According to DFT-PBEsol, Hf2PtSi3 in Fmmm has a unit cell volume (48 atoms) of 786.5 Å³. At the DFT-PBE level, UOS in P4/nmm, No. 129 shows a cell volume V of 97.08 Å³ and a number of formula units Z of 2.